DFT (r2SCAN) predicts that CuGaSiSe4 (space group I-4) has a calculated Eg^dir of 1.88 eV.
WC gives CoTiGe (space group P63/mmc, #194) a calculated bandgap of 0.00 eV.